Crystal; Symmetry; Theory; Result
monoclinic Ba2UNpO6; C2/m; r²SCAN+U; highest spin moment in any atom-centred sphere 2.61 μB
Mn(SO4)F; C2/c; r²SCAN+U; "highest spin moment in any atom-centred sphere 3.36 μB; altermagnetic stabilisation energy, min E_other − min E_AM -16 meV per magnetic atom"
CaFe4As3; Pnma; r2SCAN; "highest spin moment in any atom-centred sphere 2.85 μB; average spin splitting in the highest 1 eV of occupied states 0.019 eV; average spin splitting in the lowest 1 eV of unoccupied states 0.019 eV; highest degree of spin polarisation of an electric current 27 %; altermagnetic stabilisation energy, min E_other − min E_AM 5.4 meV per magnetic atom"
Mg2MnF6; P-31m; r²SCAN+U; highest spin moment in any atom-centred sphere 4.32 μB
NiCoGeO4; Imma; r²SCAN+U; "highest spin moment in any atom-centred sphere 2.61 μB; altermagnetic stabilisation energy, min E_other − min E_AM -14 meV per magnetic atom"
Sr2AlRhO6; Fm-3m; r2SCAN; highest spin moment in any atom-centred sphere 0.74 μB
triclinic La3NiSiS7; P1; r2SCAN; highest spin moment in any atom-centred sphere 1.01 μB
CaMnPd6; P4/mmm; r2SCAN; highest spin moment in any atom-centred sphere 4.20 μB